DFT results

r2SCAN meta-GGA run on AgHg2GaTe4 (No. 121) finished: volume = 33 Å³/atom
r2SCAN meta-GGA run on MoRu7 (P-6m2) finished: volume = 14 Å³/atom